Calculated properties

| crystal | symmetry | theory | remark | result |
|---|---|---|---|---|
| 1T-PtS2 | P-3m1 | LDA | doubtful: it relaxed to a cell whose proportions differ from the given one's by over 8% | cell volume (Z = 1) 49.47 Å³ |
| Zn$_2$NiPd$_3$ | P4/mmm | PBEsol | - | cell volume V 79.88 Å³; number of formula units Z 1 |